With r2SCAN, we obtain for Hf₃RhGe₃ (C2/m) an energy above hull of 34 meV/atom, a cohesive energy of 5.93 eV/atom, a states at Fermi level of 0.39 per eV per atom, an unenhanced Sommerfeld coefficient of 6.44 mJ/(mol K²), a density of 11.58 g/cm³ and a formation energy with spin-orbit coupling of -0.762 eV/atom.